Computed values

With r2SCAN, we obtain for triclinic V2O5 (vanadium pentoxide) (space group P-1) a conventional cell volume (Z = 3) of 270.9 Å³ and a volume per atom of 12.90 Å³.
With r2SCAN, we obtain for orthorhombic Fe4MnCrAs2 (space group Amm2) a conventional cell volume (Z = 2) of 223.4 Å³.